Formula & Symmetry & Theory & Remark & Result \\
\hline
AuNiSn$_4$ & P4/mmm & vdW-DF3-opt1 & - & unit cell volume (Z = 1) 135.7 Å³ \\
BeCaO$_2$ & I$\bar{4}$2d & DFT-r2SCAN & - & unit cell volume (16 atoms) 161.6 Å³ \\
Nb7Pt & R-3m & GFN1-xTB (tight binding) & - & unit cell volume (hexagonal axes, 48 atoms) 880.8 Å³ \\
NiPdSe$_2$Te$_2$ & P2/m & DFT-PBEsol & - & unit cell volume 122.8 Å³; number of atoms in the cell 6 \\
Ba$_2$Pd$_2$Zn & C2/c & DFT-r2SCAN & - & conventional cell volume 528.6 Å³; number of atoms in the cell 20 \\
UPtSn & P-62m & DFT-PBEsol & - & unit-cell volume (9 atoms) 191.3 Å³ \\
TiAl3-type Ga$_3$Ta & - & PET-MAD-S 1.6 (machine-learned potential) & - & volume of the unit cell 123.6 Å³; number of atoms in the cell 8 \\
Br$_6$Cu$_2$Mo & R$\bar{3}$ & rVV10 & doubtful & unit cell volume (hexagonal axes, 27 atoms) 679.9 Å³; volume per atom 25.18 Å³ \\